Measurements on NbB (Cmcm) find a work function of 3.61 eV (298 K). With r2SCAN meta-GGA, we obtain for the (100) surface of CrB-type NbB (Cmcm) (8.2 Å film) a WF of 4.00 eV.

With HSE03+SOC, we obtain for the (100) face of Nb-Pt compound NbPt2 (No. 71) (film thickness 7.0 Å) a WF of 4.61 eV.

Calculations on the (001) face of Sr-Rh-Pt compound SrRhPt (No. 74) (Sr-terminated, with 2 Rh beneath) with r2SCAN meta-GGA yield a WF of 2.56 eV.

With r2SCAN meta-GGA, we obtain for the (210) face of titanium diphosphide (TiP2) (No. 62) (terminated by a half layer of P, with P beneath) a WF of 4.77 eV.

With r²SCAN+rVV10, we obtain for the (001) face of Ca-Bi compound Ca11Bi10 (No. 139) (terminated by a half layer of Bi, with 4 Ca beneath) a WF of 3.89 eV.

Calculations on the (10-11) face of Cu6Zn3As4S12 (No. 146) (Zn-terminated, with As (out of AsS), S (out of ZnS) and AsS beneath) with r2SCAN meta-GGA yield a WF of 4.69 eV.

Calculations on a (11-20) slab of IrRhZn4Si2 (iridium rhodium zinc silicide) (~8 Å thick, outermost Ir replaced by Ru) with HSE06 hybrid DFT yield a WF of 4.81 eV.

Calculations on the (101) surface of CaY2Au3 (P4/mmm) (10.1 Å film) with r2SCAN meta-GGA yield a WF of 3.39 eV.

Calculations on the (110) face of Ir-Pt-Ni-Al compound IrPtNi3Al5 (No. 99) (film thickness 8.2 Å) with DFT (PBEsol) yield a WF of 4.87 eV.

Calculations on the (10-14) face of Mn-Co-Ga compound MnCo2Ga5 (No. 166) with r2SCAN meta-GGA yield a WF of 4.29 eV.

Calculations on the (130) face of Hf6IrN4 (hafnium iridium nitride) (No. 63) with r2SCAN meta-GGA yield a WF of 3.45 eV.

With r2SCAN meta-GGA, we obtain for the (0001) face of Ti6Sn2N (titanium tin nitride) (No. 164) (Ti3Sn-terminated, with N beneath) a WF of 4.00 eV.

Calculations on the (101) face of GdPd2Ge2 (gadolinium palladium germanide) (No. 139) (Pd-terminated, with Ge beneath) with r2SCAN meta-GGA yield a WF of 4.81 eV.

Calculations on the (110) face of Mn-Pd compound Mn7Pd9 (No. 139) (terminated by 4 Pd, with Mn beneath) with r2SCAN meta-GGA yield a WF of 4.17 eV.

With r2SCAN meta-GGA, we obtain for the (100) face of BaPdSiGe2 (No. 107) (film thickness 6.8 Å) a WF of 3.61 eV.

Calculations on the (0001) face of AlTi4N3 (aluminum titanium nitride) (No. 194) (Al-terminated, with Ti beneath) with r2SCAN meta-GGA yield a WF of 4.05 eV.

Calculations on the (10-10) face of MAX-phase Cr2GaN (Ga-terminated, with 2 Cr beneath) with r2SCAN meta-GGA yield a WF of 4.15 eV.

With r2SCAN meta-GGA, we obtain for the (101) face of Er2Ru3Ge5 (erbium ruthenium germanide) (No. 72) (Ru-terminated, with Ge beneath) a WF of 4.18 eV.

Calculations on the (11-23) face of Sr3BiO6 (strontium bismuth oxide) (No. 148) (terminated by 2 O, with SrO beneath) with r2SCAN meta-GGA yield a WF of 4.34 eV.

With r2SCAN meta-GGA, we obtain for the (001) face of Cu-Au compound Cu2Au5 (No. 139) a WF of 4.97 eV.

Calculations on the (10-10) surface of Zr3O (P6/mmm) with DFT (PBEsol) yield a WF of 3.89 eV.

Calculations on the (11-1) face of Ti-Al compound Ti3Al7 (No. 12) with r2SCAN meta-GGA yield a WF of 4.47 eV.

Calculations on the (001) face of MgCo2B2 (magnesium cobalt boride) (No. 139) (Mg-terminated, with B beneath) with r2SCAN meta-GGA yield a WF of 3.62 eV.

With r2SCAN meta-GGA, we obtain for the (001) face of CaV4O10 (calcium vanadium oxide) (No. 25) (terminated by 2 O, with 2 V beneath) a WF of 6.59 eV.